Simulation summary

crystal; symmetry; functional; remark; total spin moment [μB/formula unit]
Co5Zr; #216; LDA; -; 6.27
PdGe64; R-3m; r²SCAN; -; 0.00
NiLiBr4; #82; SCAN+rVV10; "not the ground state; doubtful: it relaxed to a cell whose proportions differ from the given one's by over 8%"; 3.0
Ru2TiCrBa3KO12; #67; r²SCAN; the magnetic order is undecided; 3.0
CuRuLiSi; #131; r²SCAN; -; 0.00
PtMn3N antiperovskite; -; optB88-vdW+SOC; not the ground state; 9.68
WCl3; #71; r²SCAN+U+rVV10; -; 0.00
Fe2MnI8; #12; r²SCAN+U+rVV10; -; 0.00
TlSbF8; #2; optB86b-vdW; -; 0.00
LaBTe3; #155; rev-vdW-DF2; -; 0.00
GaPdIrMg; #216; r²SCAN; -; 0.00
Al3CuO6; #146; r²SCAN; -; 2.0
IrMnO4; #10; LDA; another spin order may be lower; 2.36
SnSc6S3; #11; r²SCAN; -; 0.00
La3Rh2; R-3; r²SCAN; the magnetic order is undecided; 0.19
CaCoCrVSe6; Cm; r²SCAN; the magnetic order is undecided; 4.37
Hf3GaN2; #160; r²SCAN; -; 0.00
GaAl3Ru4Ti4Nb4; #215; r²SCAN; another spin order may be lower; 8.0
ScCsTe2; #164; r²SCAN+rVV10; -; 0.00
Si5N7; P-3; r²SCAN; -; 0.00
SnMn4Sr4Ge3; #107; HSE06; not the ground state; 19.41
beta-VTeO4; #14; r²SCAN+U; the magnetic order is undecided; 1.00
RuHfBa2O6; #123; LDA; not the ground state; 0.50
Sn2Al2Ba; #139; r²SCAN; -; 0.00